- Sc$_4$N$_3$ in C2/m: r2SCAN shear modulus 118 GPa, Young's modulus 284 GPa
- Rb$_2$CdP$_2$Se$_6$ in P2$_1$/c: r2SCAN+rVV10 shear modulus 9.8 GPa, Young's modulus 25.4 GPa, Poisson ratio 0.29, density 4.26 g/cm³, hydrostatic bulk modulus 19.3 GPa, universal anisotropy index 1.9; vs experiment: density 4.18 g/cm³ (monoclinic, from X-ray cell)
- Mg$_3$Rh$_2$Sn$_2$ in R-3m: r2SCAN shear modulus 33.1 GPa, Young's modulus 89.3 GPa, Poisson ratio 0.35, density 6.62 g/cm³, hydrostatic bulk modulus 93.0 GPa, universal anisotropy index 1.0
- Cu$_3$ScO$_6$ in Cmmm: r2SCAN shear modulus 80.1 GPa, Young's modulus 211 GPa, Poisson ratio 0.32, density 5.43 g/cm³, hydrostatic bulk modulus 192 GPa, universal anisotropy index 0.68